Computed values

Formula	Space group	Method	Result
TlMg3In5Te12	I-4, No. 82	r²SCAN+rVV10	crystal density 5.33 g/cm3; E_hull (compound itself excluded from the hull) 33 meV per atom
AuSi2Sb3	Cc, No. 9	DFT (r2SCAN)	crystal density 6.08 g/cm3; E_hull (compound itself excluded from the hull) 163 meV per atom; atomisation energy per atom 3.27 eV atom⁻¹; electronic DOS g(E_F) 0.08 per eV per atom
Li2In3Bi3	R3m	DFT (r2SCAN)	crystal density 6.40 g/cm3; E_hull (compound itself excluded from the hull) 18 meV per atom; atomisation energy per atom 2.39 eV atom⁻¹; electronic DOS g(E_F) 0.05 per eV per atom
ReOs3Si4	R3, No. 146	DFT (r2SCAN)	crystal density 13.44 g/cm3; E_hull (compound itself excluded from the hull) 42 meV per atom; atomisation energy per atom 6.67 eV atom⁻¹; electronic DOS g(E_F) 0.45 per eV per atom